Within SevenNet-0 (machine-learned potential), Al4InNAs4 (Imm2) is found to have a volume per atom of 21.6 Å³/atom.

SnSc2SiSe6 (P-1) was studied in r2SCAN+rVV10, where its volume per atom equals 27.0 Å³/atom.